Calculated properties

When CrZr3S8 (R-3m) is calculated with r2SCAN+rVV10, the convex hull distance ΔE$_{hull}$ is 114 meV per atom, the cohesive energy is 5.33 eV atom⁻¹, the Fermi-level density of states is 0.54 per eV per atom, the Sommerfeld parameter γ from the bare DOS at E$_F$ is 15.4 mJ/(mol K²) and the density ρ is 3.67 g/cm^3.